DFT results

## orthorhombic ScNiGa3 intermetallic (No. 62)
r2SCAN results
volume: 15.8 A^3/atom

## trigonal bismuth nickel oxide (Bi2NiO6) (No. 162)
r2SCAN+U results
compression modulus: 127 GPa